DFT results

Compound, Space group, Functional, Result
high quartz (silica), -, SevenNet-l3i5 (machine-learned potential), unit-cell volume 126.2 Å³; number of formula units Z 3
Zn2SSe, I-42d, LDA, unit-cell volume (16 atoms) 323.2 Å³